Simulation summary

Crystal, Space group, Case, Theory, Remark, Result
Pt3Bi5Te, P2/m, -, r²SCAN+rVV10, -, Pt 5d projected DOS at the Fermi level (states/eV per Pt atom) 0.30; Bi 6s projected DOS at the Fermi level (states/eV per Bi atom) 0.059; Bi 6p projected DOS at the Fermi level (states/eV per Bi atom) 0.36; Te 5s projected DOS at the Fermi level (states/eV per Te atom) 0.039; Te 5p projected DOS at the Fermi level (states/eV per Te atom) 0.33
gadolinium bismuth oxide (GdBiO4), "C2/c, No. 15", -, r²SCAN, -, net spin moment 0.00 μB per atom
Zn0.32Al0.25In0.25Zr0.18O1.43 glass, -, -, r²SCAN+rVV10, a learned potential made the glass; this method failed its lab check; its conductivities tend to be low, harmonic (Allen-Feldman) thermal conductivity at 600 K 0.944 W/m·K
Ag3Cu3P2S8, P1, "interstitial H, in the growth that favours it most", r²SCAN with HSE06 band edges, -, formation energy in the +1 charge state with the Fermi level at the valence band maximum 0.67 eV; formation energy in the 0 charge state with the Fermi level at the valence band maximum 2.27 eV; formation energy in the -1 charge state with the Fermi level at the valence band maximum 3.11 eV